Within r2SCAN, CoNi2 in Immm is found to have an incompressibility of 223 GPa.
Valence-band holes in Na2O3Zn2 in P2_1/c was studied in r2SCAN with spin–orbit coupling, where its thermoelectric power (TEP) at 600 K with doping of 1e+18 per cubic centimetre equals 656 uV/K, its thermoelectric power (TEP) at 600 K with doping of 1e+19 per cubic centimetre equals 459 uV/K, its thermoelectric power (TEP) at 600 K with doping of 1e+20 per cubic centimetre equals 272 uV/K and its thermoelectric power (TEP) at 600 K with doping of 1e+21 per cubic centimetre equals 131 uV/K.